Computed values

According to r2SCAN+SOC, Cs2PdH2 (I4/mmm) has a cell volume of 270.0 Å³ and a number of formula units Z of 2.